First-principles data

| Crystal | Space group | Theory | Remark | Result |
|---|---|---|---|---|
| Ca3W2N6 (calcium tungsten nitride) | I4/mmm, No. 139 | HSE06+SOC | - | intrinsic a-axis thermopower at room temperature -2 μV K⁻¹; intrinsic a-axis thermopower at 600 K -2 μV K⁻¹; intrinsic a-axis thermopower at 900 K -3 μV K⁻¹ |
| Hg5SeS4 | P3m1, No. 156 | r²SCAN+SOC | The undoped crystal's own electrons and holes change the coefficient by 10 μV/K or more up to 10¹⁹ per cm³ at 300 K, up to 10²⁰ at 600 K and up to 10²⁰ at 900 K, and the second set's often at heavier doping and lower temperature too. Those values, of which some even have their sign reversed, hang on the gap, and on giving electrons and holes the same relaxation time. r2SCAN can close a real gap | intrinsic Seebeck coefficient at room temperature -99 μV K⁻¹; intrinsic Seebeck coefficient at 600 K -88 μV K⁻¹; intrinsic Seebeck coefficient at 900 K -81 μV K⁻¹ |
| Zr2InC MAX phase | - | HSE06+SOC | - | intrinsic a-axis thermopower at room temperature 0 μV K⁻¹; intrinsic a-axis thermopower at 600 K 3 μV K⁻¹; intrinsic Seebeck coefficient along the c axis at 600 K -13 μV K⁻¹; intrinsic Seebeck coefficient along the c axis at 900 K -12 μV K⁻¹ |
| CaRu2As2 | I4/mmm | r²SCAN+SOC | The undoped crystal's own electrons and holes change the coefficient by 10 μV/K or more up to 10²¹ per cm³ at 300 K, up to 10²¹ at 600 K and up to 10²¹ at 900 K, and the second set's often at heavier doping and lower temperature too. Those values, of which some even have their sign reversed, hang on the overlap, and on giving electrons and holes the same relaxation time. r2SCAN can close a real gap. HSE06 gives these bands no gap | intrinsic Seebeck coefficient at room temperature -2 μV K⁻¹; intrinsic Seebeck coefficient at 600 K -3 μV K⁻¹; intrinsic Seebeck coefficient at 900 K -4 μV K⁻¹ |